Calculations on monoclinic BiLi2S4Sb (P2/m) with r2SCAN+D3(BJ) yield a unit cell volume (8 atoms) of 163.6 Å³. With PBEsol, we obtain for cubic LaPd4Zn (F-43m) a unit-cell volume of 424.1 Å³ and a number of atoms in the cell of 24. Calculations on tetragonal Bi3GaHf2 (P-4m2) with PET-MAD-S 1.6 (machine-learned potential) yield a unit cell volume of 144.9 Å³ and a number of formula units Z of 1. Calculations on trigonal CdHgSTe (P3m1) with PET-OMat-S+D3(BJ) (machine-learned potential) yield a unit cell volume of 120.8 Å³ and a number of formula units Z of 1. With EAM (force field), we obtain for orthorhombic Ag3Pd5 (Imm2) a unit cell volume of 247.6 Å³ and a number of formula units Z of 2. With r2SCAN, we obtain for trigonal Hg2PbSeTe2 (P3m1) a unit cell volume of 220.7 Å³ and a number of atoms in the cell of 6. With r2SCANh, we obtain for monoclinic CdLi2O4Ti (P2/c) a unit cell volume of 159.2 Å³ and a number of atoms in the cell of 16. With HSE06, we obtain for tetragonal BeH2 (I-42d) a unit cell volume (12 atoms) of 97.23 Å³. With MACE-MPA-0 (machine-learned potential), we obtain for tetragonal ordered Cd0.4Zn0.6Te (I-4m2) a unit cell volume (20 atoms) of 649.5 Å³. Calculations on L12 MnPt3 with SCAN yield a volume of the conventional unit cell (4 atoms) of 57.64 Å³. With PBEsol, we obtain for tetragonal Ge2ScZr3 (P-4m2) a cell volume V of 116.7 Å³ and a number of formula units Z of 1. Calculations on rhombohedral F12Fe3K4 (R-3m) with PBE yield a conventional cell volume (hexagonal axes, Z = 3) of 846.4 Å³. Calculations on cubic Ag3Ge3P6Sn2 (I-43m) with r2SCANh yield a cell volume V of 1169 Å³ and a number of formula units Z of 4. With r2SCAN, we obtain for rhombohedral Ba2O6SnW (R3) a unit cell volume (hexagonal axes, 30 atoms) of 507.0 Å³ and a volume per atom of 16.90 Å³. Calculations on cubic Pd7Rh (Fm-3m) with PBE yield a unit-cell volume (Z = 4) of 485.1 Å³. Calculations on PbCd3Se2Te2 (Cm) with HISS yield a cell volume of 526.2 Å³ and a number of formula units Z of 2.